Ti3Nb13 (space group Amm2) by r2SCAN+DMFT at 600 K with a fixed double counting, paramagnetic => paramagnetic DMFT band gap 0.0 eV, DMFT mass enhancement 1.11, Sommerfeld parameter γ per f.u. in dynamical mean-field theory (DMFT) 58.6 mJ/(mol K²), largest equal-time local moment ⟨m_z²⟩^(1/2) from dynamical mean-field theory (DMFT) 1.73 Bohr magnetons, largest screened local moment along one axis from paramagnetic DMFT 0.20 Bohr magnetons
CsLa2AgS4 (space group Cmcm) by r2SCAN+rVV10 => E_above_hull 0.0 meV atom⁻¹, cohesive energy E_c 5.02 eV atom⁻¹, mass per unit volume 4.78 g cm⁻³
Hg2Mg5S7 (space group I-4m2) by DFT-PBEsol => electron effective mass 0.25 m₀
Rb4CdV5O15Cl (space group P4) by DFT (r2SCAN) => NLO coefficient d_powder 4.70 pm/V, largest nonlinear optical coefficient d with fundamental and second harmonic polarised in the same direction 5.56 pm/V, Miller's delta 0.388 pm/V
KNO3 (nitrate of potash) (space group R3m), p-type transport by HSE06 + SOC => thermoelectric power (TEP) at room temperature with doping of 1e+18 per cubic centimetre 685 μV K⁻¹, thermoelectric power (TEP) at room temperature with doping of 1e+19 per cubic centimetre 487 μV K⁻¹, thermoelectric power (TEP) at room temperature with doping of 1e+20 per cubic centimetre 292 μV K⁻¹, thermoelectric power (TEP) at room temperature with doping of 1e+21 per cubic centimetre 123 μV K⁻¹
In2GaF5 (space group P4/mmm) by DFT (r2SCAN) => electric field gradient V_zz at In 2.26 ×10²¹ V/m², asymmetry parameter of the electric field gradient at In 0.31, In quadrupolar coupling constant C_Q (absolute value) 42.2 MHz, max. NQR freq. (In) 6.98 MHz, electric field gradient V_zz at Ga 7.82 ×10²¹ V/m², asymmetry parameter of the electric field gradient at Ga 0.00
LiTlPtO4 (space group Imma) by DFT (r2SCAN) => electron effective mass along the b axis 0.56 m₀, electron effective mass along c 0.64 m₀, conduction-band effective mass along a 0.69 m₀
La2Zn6Ge3 (space group P-62m) by HSE06 + SOC => intrinsic a-axis conductivity per unit relaxation time (σ_a/τ) at room temperature 42 ×10¹⁸ per Ω m s, intrinsic a-axis conductivity per unit relaxation time (σ_a/τ) at T = 600 K 44 ×10¹⁸ per Ω m s, intrinsic a-axis conductivity per unit relaxation time (σ_a/τ) at T = 900 K 48 ×10¹⁸ per Ω m s, undoped electrical conductivity over relaxation time along the c axis at room temperature 58 ×10¹⁸ per Ω m s, undoped electrical conductivity over relaxation time along the c axis at 600 K 63 ×10¹⁸ per Ω m s, undoped electrical conductivity over relaxation time along the c axis at 900 K 71 ×10¹⁸ per Ω m s
La2Fe2AlSiC (space group Cm) by hybrid DFT (HSE06) => calculated bandgap energy 0.00 eV
SrTi2SnO6 (space group I4mm) by hybrid DFT (HSE06) => calculated minimum vertical gap between the valence and conduction bands 2.95 eV
CaTiTeO6 (space group P312), (2-1-12) surface by DFT (r2SCAN) => surface energy γ 0.99 J/m²
BaAlAu2Ga (space group I-4m2) by PET-OMat-S (machine-learned potential) => lowest zone-centre optic mode frequency (negative when imaginary) 54.22 1/cm